Computed values

Within r2SCAN meta-GGA, the 237Np Mössbauer spectrum of K2PtNpO6 (I4/mmm) is found to have a chemical isomer shift of neptunium with respect to NpAl2 of -69 mm/s.
Within r2SCAN meta-GGA, the 237Np Mössbauer spectrum of Li2MnNpO6 (P1) is found to have a chemical isomer shift of neptunium with respect to NpAl2 of -81 mm/s.
Within r2SCAN meta-GGA, the 237Np Mössbauer spectrum of Ce2UNpN4 (P2/m) is found to have a chemical isomer shift of neptunium with respect to NpAl2 of -4 mm/s.
Within r2SCAN meta-GGA, the 237Np Mössbauer spectrum of BaMnNpO5 (C2/c) is found to have a chemical isomer shift of neptunium with respect to NpAl2 of -58 mm/s.